Calculated properties

## Rb₂PdI₅ (space group C2/m)
HSE06 results
calculated band gap: 0.70 eV

## Pt₂Al₃ (space group P-3m1), lattice fixed to that of Pt₂Ga₃
PBE results
calculated band gap: 0.00 eV

## KMnAs (space group P4/nmm)
HSE06 results
calculated band gap: 1.87 eV

## Lu3ScTe6 (space group C2/m)
HSE06 results
calculated band gap: 1.22 eV

## Li₂CaTa₂O₇ (space group I4/mmm)
HSE06 results
calculated band gap: 3.66 eV

## RbCdSb (space group P4/nmm)
HSE06 results
calculated band gap: 0.14 eV

## NaCl-type cadmium telluride
PBE results
calculated band gap: 0.00 eV
lab value: CdTe (zinc blende, F-43m): band gap = 1.47 eV (298 K)

## Sc₂ZrC₂Cl₂ (space group R-3m)
r2SCAN+rVV10 results
calculated band gap: 0.00 eV

## ordered Rb₀.₂₅K₀.₂₅Na₀.₅Br (space group R-3m)
HSE06 results
calculated band gap: 5.43 eV

## NbRu2Ir (space group P4/mmm)
PBE results
calculated band gap: 0.00 eV

## KGeBrF₂ (space group P2₁/m)
HSE06 results
calculated band gap: 4.57 eV

## half-Heusler TiRuSb
r2SCAN results
calculated band gap: 0.00 eV